DFT results

Crystal & Space group & System & Method & Remark & Enthalpy of formation [eV atom⁻¹] & measured \\
\hline
NaCuOsO$_5$ (sodium copper osmium oxide) & C2/c & - & r2SCAN & - & -1.1 & - \\
YMo$_2$N$_5$ (yttrium molybdenum nitride) & Cmcm & - & r2SCAN & - & -0.9 & - \\
MnOs$_2$O$_6$ (manganese osmium oxide) & Pbcn & - & r²SCAN+U & - & -1.4 & - \\
intermetallic Co$_6$Ni$_5$ & P$\bar{1}$ & - & r2SCAN & - & 0.0 & - \\
LaCu2 & P6/mmm & - & PET-OMat (a learned potential that was trained on PBE), at its own relaxed structure and not DFT's & - & -0.2 & - \\
intermetallic Zr$_2$Al & I4/mcm & - & r2SCAN & - & -0.4 & - \\
Cu2AuAsSe4 & I-42m & - & r2SCAN & - & -0.1 & - \\
La$_4$ON$_3$ & Pm$\bar{3}$m & - & r2SCAN & - & -2.0 & - \\
Sc2MnFeCoAl & P21/m & 1 + 1 superlattice & PET-OMat-S (machine-learned potential) & - & -0.3 & - \\
HfZrGe2 & R-3m & - & r2SCAN & - & -0.8 & - \\
wurtzite gallium phosphide & - & - & rSCAN & - & -0.5 & GaP (sphalerite, F-43m): formation enthalpy -0.54 eV/atom (298 K, from cell with black phosphorus, emf) \\
Bi$_2$TeS$_2$ & Pnma & - & r²SCAN+rVV10 & - & -0.4 & - \\
PbYMn$_2$Te$_8$ (lead yttrium manganese telluride) & P4mm & - & r²SCAN+rVV10 & - & -0.6 & - \\
Zr$_2$TaSi$_6$ (zirconium tantalum silicide) & C222 & - & PBEsol+SOC & doubtful: it includes the strain energy of another functional's geometry & -0.6 & - \\
TaCo$_2$B$_4$ (tantalum cobalt boride) & Immm & - & LAK & doubtful: it includes the strain energy of another functional's geometry & -0.4 & - \\
NaAgCl$_4$ (sodium silver chloride) & P2$_1$/c & - & r²SCAN+rVV10 & - & -1.0 & - \\